Ca3Al2TiO8 in P21 was studied in r²SCAN shifted to the HSE06 gap, where its refractive index at 589 nm (at 15° from c) equals 1.91, its refractive index at 589 nm (along b) equals 1.94 and its refractive index at 589 nm (at 14° from a) equals 1.95.